Simulation summary

CuOSSb in P4/nmm by DFT (r2SCAN) -> average volume per atom 15.2 Å³ per atom
F6PuTl2 in P42/mnm by DFT (r2SCAN) -> energy above the ground-state hull 65 meV per atom, cohesion energy 4.40 eV atom⁻¹, ρ 6.23 g/cm3, SOC-corrected formation energy -2.964 eV atom⁻¹
BaZnSi5 in Pnma by DFT (r2SCAN) -> v_F (rms) 3.72 10⁵ m/s, Drude plasma frequency for E ∥ a 0.52 eV, ω_p,b 2.28 eV, plasma frequency along the c axis 0.86 eV
Pb7S5Se2 in R-3m by r2SCAN+SOC -> average volume per atom 27.3 Å³ per atom
GdNbO4(22-1)/Sb2Te3(0001) interface, coincidence cell 2 by r2SCAN+rVV10 with HSE06 band edges (remark: 4f levels left out) -> valence band discontinuity ΔE_v (positive if higher in GdNbO4) -3.08 eV, conduction band discontinuity ΔE_c (positive if higher in GdNbO4) 1.89 eV
HfS2(0001)/SrSiO3(10-1) interface by r2SCAN+rVV10 with HSE06 band edges -> valence band discontinuity ΔE_v (positive if higher in HfS2) 2.41 eV, conduction band discontinuity ΔE_c (positive if higher in HfS2) -2.20 eV
AgAl4Pt3Y2 in P-4m2 by DFT (r2SCAN) -> optical absorption per unit volume of a small spherical particle in water between 400 and 700 nm 30 μm²/μm³, optical absorption per unit volume of a small spherical particle in water between 700 and 1350 nm 4.8 μm²/μm³
Al5Co4Rh in P4/mmm by DFT (r2SCAN) -> total magnetic moment per atom 0.00 μB per atom
WMoSe4 in P-6m2 by r2SCAN+rVV10 -> phonon free energy at 50 K 36 meV per atom, phonon free energy at 100 K 33 meV per atom, phonon free energy at 200 K 18 meV per atom, phonon free energy at 298 K -8 meV per atom, phonon free energy at 600 K -130 meV per atom, phonon free energy at 1000 K -350 meV per atom
Ag3Al2La in P6/mmm by DFT (r2SCAN) -> magnitude of the Al quadrupole coupling constant 6.53 MHz, max. NQR freq. (Al) 1.96 MHz
NiTaTe2 in Pmna, 2D form, 2 layers by r2SCAN+D3(BJ) -> mean nearest-neighbor separation 2.557 Å, distance between the outermost atomic planes 11.97 Å, mean interlayer spacing ⟨d⟩ 7.319 Å
S2Sn in R-3m by r2SCAN+rVV10 -> B_0 35 GPa; vs experiment: S2Sn (berndtite, P-3m1): bulk modulus 29 GPa (single crystal, linear P-V fit to 5 GPa, static compression)